DFT results

compound, symmetry, functional, max. Γ phonon freq. (computed cell) [1/cm]
Zn3HgS4, "P-43m, cubic", r²SCAN, 318.4